Task: estimate the HSE06 hybrid DFT result for Ba$_2$PtSn (space group Cmcm).
Answer: unit cell volume (16 atoms) 545.0 Å³

Q: What does r2SCAN+D3(BJ)-ATM give for CdAl4P4Se (space group R3m)?
A: The unit cell volume (hexagonal axes, 30 atoms) is 648.3 Å³.

Task: estimate the r2SCAN meta-GGA result for LuCuZnAs2 (space group Pnma).
Answer: unit-cell volume (Z = 4) 372.2 Å³

Q: What does GGA-PBEsol give for Hf$_2$CuGe (space group P2$_1$/m)?
A: The unit-cell volume is 138.3 Å³, the number of formula units Z is 2 and the volume per atom is 17.29 Å³.

Q: What does GGA-PBE give for Co2NiSi6 (space group Fmmm)?
A: The unit cell volume is 465.5 Å³ and the number of atoms in the cell is 36.

Task: estimate the r2SCAN meta-GGA result for Zr$_2$Pd (space group I4/mcm).
Answer: cell volume (Z = 4) 241.9 Å³ and volume per atom 20.16 Å³

Q: What does r2SCAN+rVV10 give for Ba$_4$Co$_2$AuZn (space group P-6m2)?
A: The volume of the unit cell is 288.4 Å³, the number of formula units Z is 1 and the volume per atom is 36.05 Å³.

Q: What does GGA-PBEsol give for In4SeS3 (space group Pm)?
A: The cell volume V is 190.1 Å³ and the number of formula units Z is 1.